crystal	symmetry	theory	result
V2AlC MAX phase	P63/mmc	PET-MAD-S 1.6 (machine-learned potential)	unit cell volume 94.72 Å³; number of formula units Z 2
Zn4Ir2Ru2ScMg3	Cm	r²SCAN	unit cell volume (24 atoms) 358.7 Å³; volume per atom 14.95 Å³